| compound | space group | method | result |
|---|---|---|---|
| Al5AsSb4 | I-4 | PBEsol | polarization-averaged long-wavelength refractive index 3.413 |
| B5N4Sb | I-4 | PBEsol | polarization-averaged long-wavelength refractive index 2.701; extraordinary minus ordinary refractive index -0.086 |
| In2GaAlO6 | P-6m2 | PBEsol | polarization-averaged long-wavelength refractive index 2.057; extraordinary minus ordinary refractive index -0.022 |